{"formula": "HgZn3S4", "sg": "I-42m", "xc": "DFT-r2SCAN", "volume [Å³ per atom]": 21.0}
{"formula": "B2 MgAg", "sg": "Pm-3m", "case": "+1.5% biaxial strain in the (001) plane", "xc": "DFT-PBEsol", "density of states within about 0.2 eV of the Fermi level [states/eV per atom]": 0.275, "mean Fermi velocity [10⁵ m/s]": 12.63, "Drude plasma energy (mean over directions) [eV]": 8.508, "Drude plasma energy (in the basal plane) [eV]": 8.524, "Drude plasma energy (along c) [eV]": 8.476, "resistivity times mean free path, ρλ (mean over directions) [10⁻¹⁶ Ω m²]": 9.066}
{"formula": "Ga2SrAs2", "sg": "P6_3/mmc", "xc": "DFT-HSE06", "calculated least direct gap [eV]": 0.36}
{"formula": "BeIrZr", "sg": "Pnma", "xc": "DFT-PBEsol", "magnetic moment [μB per atom]": 0.00}